First-principles data

When GdGaO3 (Pnma) is calculated with r²SCAN, the unit cell volume (Z = 4) is 224.4 Å³.
We ran r2SCAN+rVV10 on Zr3CO4 (R-3m, No. 166) and found that its unit cell volume (hexagonal axes) is 277.4 Å³ and its number of atoms in the cell is 24.
When AlCaCl5 (C2/c, No. 15) is calculated with PBEsol, the unit cell volume is 683.8 Å³ and the number of atoms in the cell is 28.
When ScHfTcPt (F-43m) is calculated with r²SCAN, the unit cell volume is 275.4 Å³ and the number of formula units Z is 4.